DFT results

formula; symmetry; theory; remark; result
SrGe2Se3; P-3m1; r²SCAN; -; "unit-cell volume (Z = 1) 151.6 Å³; volume per atom 25.26 Å³"
W4Fe3Co2Si3; Amm2; r²SCAN; -; "unit cell volume 293.8 Å³; number of formula units Z 2"
ordered Hf0.5Ti0.5Se1.25Te0.75; Pm; r2SCAN+D3(BJ); -; unit cell volume (12 atoms) 311.2 Å³
InGa4P3As2; Cm; GGA-PBEsol; -; "unit-cell volume 441.0 Å³; number of atoms in the cell 20"
AlCo; P-6m2; MEAM (force field); -; unit cell volume (2 atoms) 26.15 Å³
Sc3PtCd5; P-6; GGA-PBEsol; -; "volume of the conventional unit cell 181.3 Å³; number of atoms in the cell 9"
Zr2Fe8Si3Ge; Amm2; MACE-MPA-0 (machine-learned potential); -; "cell volume 363.0 Å³; number of formula units Z 2"
CuZnO2; P-6m2; r²SCAN; doubtful; "unit cell volume 44.09 Å³; number of atoms in the cell 4"